According to r2SCAN and r2SCAN+rVV10, SiTe (space group C2, monoclinic) has a clamped-ion dielectric permittivity ε(∞) of 10.4, a phonon contribution to the static permittivity of 2.20, a refraction index of 3.22, a birefringence δ of 0.839, a reflectivity below the band gap of 0.277 and an α$_{el}$ of 11.2 Å³ per formula unit.

At the r2SCAN level, K$_5$(CN$_2$)$_3$ (space group Im$\bar{3}$m, cubic) shows a d$_{NN}$(C–N) of 1.23 Å and a d$_{NN}$(K–N) of 2.75 Å.